[HSE] KBa2WO6 [P21/c]: calculated bandgap energy = 0.74 eV
[r2SCAN+rVV10] KNdTe4 [P4/nbm, tetragonal], T/K = 300: phonon thermal conductivity along the a axis = 1.7 W/(m K), phonon thermal conductivity along b = 1.7 W/(m K), κph ∥ c = 0.62 W/(m K)
[r²SCAN] Co2NbSn [Fm-3m, cubic], (1 1 1) surface, terminated by a half layer of Sn, with Co beneath: vertical relaxation of surface tin (negative towards the centre of the slab) = -0.10 Å
[HISS] FrAu2CuSe2 [C2/m, monoclinic]: calculated Eg^dir = 2.640 eV
[r2SCAN+rVV10] La3P2Se [P-3m1, trigonal]: electron occupation of the 5d subshell per lanthanum atom = 2.0, electron occupation of the 4f subshell per lanthanum atom = 0.2, centre of gravity of the occupied La 4f states with respect to the Fermi energy = -2.37 eV, electron occupation of the 3p subshell per phosphorus atom = 3.8, centre of gravity of the occupied P 3p states with respect to the Fermi energy = -2.47 eV, electron occupation of the 4p subshell per selenium atom = 4.6
[r2SCAN+rVV10] MgPd3Au2 [P-3m1, trigonal]: E_f = -0.38 eV atom⁻¹
[r²SCAN] CuP3O8 [C2/m, monoclinic]: copper electric field gradient (Vzz) = -8.14 ×10²¹ V/m², asymmetry parameter of the electric field gradient at Cu = 0.14, magnitude of the Cu quadrupole coupling constant = 43.3 MHz, highest-frequency Cu NQR line = 21.7 MHz
[r²SCAN] CaPtZnGa2 [Imm2, orthorhombic]: calcium electric field gradient (Vzz) = 2.51 ×10²¹ V/m², asymmetry parameter of the electric field gradient at Ca = 0.04, magnitude of the Ca quadrupole coupling constant = 2.47 MHz, highest-frequency Ca NQR line = 0.530 MHz, zinc electric field gradient (Vzz) = 2.66 ×10²¹ V/m², asymmetry parameter of the electric field gradient at Zn = 0.39
[r²SCAN] ScAlGe2 [I4/mmm, tetragonal]: electron occupation of the 4p subshell per germanium atom = 2.8, centre of gravity of the occupied Ge 4p states with respect to the Fermi energy = -3.59 eV
[r²SCAN] iron digermanide (FeGe2) [P4/mmm, tetragonal]: first-neighbor distance r(Ge–Ge) = 2.50 Å, NN Fe–Ge separation = 2.52 Å
[r2SCAN+rVV10] YScSb [I4/mmm, tetragonal]: bare Drude plasma energy = 2.87 eV, lowest principal unscreened plasma frequency = 2.21 eV, energy of the lowest-lying plasmon = 14.79 eV, fraction of incident sunlight absorbed by an opaque specimen = 58 %, daylight transmission at 10 nm thickness = 46 %, width of the hyperbolic frequency range = 0.00 eV
[r²SCAN] Fe7Co [I4/mmm, tetragonal]: spontaneous magnetization = 2.55 T, spin polarization P at the Fermi energy = -57 %
[HSE] 4H-silicon carbide [P63mc, hexagonal], As_{Si}–N_{C} pair: binding energy of the complex for EF at the VBM (positive means attraction) = -1.06 eV, binding energy of the complex for EF at midgap (positive means attraction) = -1.06 eV, binding energy of the complex for EF at the CBM (positive means attraction) = 1.57 eV, binding energy of the complex for neutral pair from neutral constituents (positive means attraction) = 1.57 eV
[HSE] molybdenum dinitride (MoN2) [P63/mmc, hexagonal], uniaxial strain ∥ [1-100]: +1.6%: calculated bandgap energy = 1.51 eV
[r²SCAN] HfZr6Ti [Amm2]: mean atoms-in-molecules (AIM) basin volume for Hf = 27.2 Å3, mean atoms-in-molecules (AIM) basin volume for Zr = 22.6 Å3, mean atoms-in-molecules (AIM) basin volume for Ti = 17.7 Å3
[r²SCAN] Zr4Ni2In5 [P2/m]: calculated bandgap energy = 0.00 eV